r²SCAN+rVV10 with HSE06 band edges gives Ni(001)/PbWO4(101) an n-type Schottky barrier height of 1.78 eV.
r²SCAN+rVV10 with HSE06 band edges predicts that LiGa(111) (Fd-3m) on SiS2(100) (Ibam) (remark: this method failed a lab check: a barrier's change between two metals on one substrate) has an n-type Schottky barrier height of 0.344 eV and a p-type Schottky barrier height of 3.53 eV.
r²SCAN+rVV10 with HSE06 band edges predicts that MnAs(10-10) (P63/mmc) on As2Te3(001) (C2/m) (remark: this method failed a lab check: a barrier's change between two metals on one substrate) has an n-type Schottky barrier height of 0.230 eV and a p-type Schottky barrier height of 0.435 eV.
r2SCAN meta-GGA gives Pt_Ti substitutional defect at the C54 TiSi2(311)/Si(111) interface (incorporated dose: 1.3x10^14 at/cm2) (remark: another sort of site lies lower; an idealized interface; this method failed its lab check) an electron SBH of 0.32 eV and a hole barrier height of 0.46 eV.